Calculated properties

Compound, Symmetry, System, Method, Result
gamma-Ca2SiO4, Pnma, "(100) surface, ending in Ca over 2 O", DFT (r2SCAN), outer atoms move out from slab middle (Ca) -0.34 Å
Ti2BN, Cmcm, "(001) surface, ending in Ti2BN over Ti2BN", DFT (r2SCAN), outer atoms move out from slab middle (B) -0.04 Å; outer atoms move out from slab middle (N) -0.09 Å